First-principles data

| Crystal | Space group | System | Theory | Result | experimental value |
|---|---|---|---|---|---|
| ZnO | F-43m | - | PBEsol | mean linear expansion coefficient α at 300 K 3.352 ppm/°C; overall Grueneisen parameter (T = 300 K) 0.519; constant-pressure heat capacity at 300 K 40.24 J/(mol K); 298.15 K entropy 45.22 J/(mol K) | ZnO (P63mc): Grüneisen parameter = 0.81, standard entropy = 43.64 J/(mol K) (single crystal, 298.15 K, calorimetry); ZnO (hexagonal, P63mc): heat capacity = 40.2 J/(mol K) (single crystal); ZnO (zincite, P63mc): linear thermal expansion coefficient = 4 10⁻⁶/K |
| Hg3Tl7 | P63mc | - | PBEsol, quasi-harmonic to first order, at constant pressure, with the electrons' part, if any | isobaric heat capacity Cp at 300 K (PBEsol) 261 J/(mol K) | - |
| KCu3S2 | P-3m1 | element: K | r2SCAN, harmonic | band-edge frequency ratio f_upper/f_lower of the first phononic bandgap calculated with r2SCAN (1 if no gap exists) 1.38; zero-point energy (ZPE) calculated with r2SCAN 32.1 meV per atom; vibrational entropy S_vib at 298 K (r2SCAN) 220.8 J/(mol K); K phonon band center from r2SCAN 92 cm^-1; potassium mean force constant ⟨F⟩ calculated with r2SCAN 21 N/m; 1D u_rms(K) at 0 K (r2SCAN) 0.0712 Å | - |
| magnesite (magnesium carbonate) (MgCO3) | R-3c | - | PET-OMAD-S (machine-learned potential) | wavenumber of the lowest-lying optical phonon at the Brillouin zone centre (negative if imaginary) 212.1 cm^-1; mean linear expansion coefficient α at 300 K 9.527 ppm/°C; overall Grueneisen parameter (T = 300 K) 1.135; constant-pressure heat capacity at 300 K 76.30 J/(mol K); 298.15 K entropy 65.25 J/(mol K) | linear thermal expansion coefficient = 11 10⁻⁶/K (calcite, single value for anisotropic crystal), Grüneisen parameter = 1.32 (magnesite, 298 K), heat capacity = 76.09 J/(mol K) (magnesite, 298.15 K), standard entropy = 65.7 J/(mol K) (magnesite, 298.15 K) |
| Mo4Ni3Al5B4 | Pmmm | - | a learned potential, quasi-harmonic to first order, at constant pressure, on a structure that the potential relaxed and DFT didn't | MLIP-predicted specific heat at constant pressure at 300 K 326 J/(mol K) | - |
| TaMo3 | Fm-3m | - | PET-OMAD-S (machine-learned potential) | mean linear expansion coefficient α at 300 K 5.232 ppm/°C; overall Grueneisen parameter (T = 300 K) 1.547; constant-pressure heat capacity at 300 K 94.00 J/(mol K); 298.15 K entropy 120.24 J/(mol K) | - |
| Tl2MgBr2Cl2 | I4/mmm | - | r2SCAN+rVV10, harmonic, at constant volume | constant-volume heat capacity at 298 K (r2SCAN, harmonic approximation) 168.0 J/(mol K) | - |
| MgNbN2 | R-3m | - | PET-OMAD, harmonic (on a structure that the potential relaxed and DFT didn't) | first phononic band gap edge ratio from a machine-learned interatomic potential (upper/lower, 1 when there is no gap) 1.09; EZP (ML potential) 68.8 meV per atom; vibrational entropy at 298 K from a machine-learning potential 68.4 J/(mol K); constant-volume heat capacity CV at 298 K (MLIP, harmonic approximation) 75.6 J/(mol K) | - |